Task: estimate the r2SCAN+U result for Mg3Ni3MnO8 (R-3m).
Answer: energy above the convex hull 7 meV/atom and density 4.92 g/cc

Q: What does DFT-r2SCAN give for Mg2HgCdS4 (I-42m)?
A: The energy above the convex hull is 27 meV/atom, the atomization energy per atom is 3.17 eV per atom, the density is 4.22 g/cc and the formation enthalpy with spin-orbit coupling is -1.077 eV per atom.

Task: estimate the r2SCAN+U result for Ag₃F₈Na₃Ni (R3̄m, No. 166).
Answer: energy above the convex hull 19 meV/atom and density 4.79 g/cc

Q: What does DFT-r2SCAN give for As₂Na₂SrZn (Pmc2₁, No. 26)?
A: The energy above the convex hull is 0.0 meV/atom, the atomization energy per atom is 2.67 eV per atom and the density is 4.12 g/cc.

Q: What does r2SCAN+rVV10 give for Na2InPuBr8 (P2/m)?
A: The energy above the convex hull is 48 meV/atom, the atomization energy per atom is 3.24 eV per atom, the density is 4.64 g/cc and the formation enthalpy with spin-orbit coupling is -1.520 eV per atom.

Task: estimate the r2SCAN+rVV10 result for AgBiSnTe3 (P21/m).
Answer: energy above the convex hull 58 meV/atom, atomization energy per atom 2.96 eV per atom, density 7.35 g/cc and formation enthalpy with spin-orbit coupling -0.136 eV per atom

Q: What does r2SCAN+U give for Fe₄MgO₁₆P₄ (Pm, No. 6)?
A: The energy above the convex hull is 59 meV/atom and the density is 3.62 g/cc.

Task: estimate the r2SCAN+rVV10 result for Cl₁₀Cs₃NRe₂ (I4/mmm, No. 139).
Answer: energy above the convex hull 14 meV/atom, atomization energy per atom 3.78 eV per atom, density 4.01 g/cc and formation enthalpy with spin-orbit coupling -1.508 eV per atom

Task: estimate the r2SCAN+U result for vanadium fluorophosphate (V(PO₄)F) (P1̄, No. 2).
Answer: energy above the convex hull 86 meV/atom and density 3.56 g/cc

Q: What does r2SCAN+rVV10 give for KSeTeY (R3m, No. 160)?
A: The energy above the convex hull is 15 meV/atom, the atomization energy per atom is 4.47 eV per atom, the density is 4.39 g/cc and the formation enthalpy with spin-orbit coupling is -1.843 eV per atom.

Task: estimate the r2SCAN+rVV10 result for C₁₈H₂₂N₈O₂S₂ (P1̄, No. 2).
Answer: energy above the convex hull 200 meV/atom, atomization energy per atom 4.74 eV per atom and density 1.57 g/cc

Task: estimate the DFT-r2SCAN result for O₆RbSbSe (P312, No. 149).
Answer: energy above the convex hull 64 meV/atom, atomization energy per atom 3.77 eV per atom, density 4.47 g/cc and formation enthalpy with spin-orbit coupling -1.228 eV per atom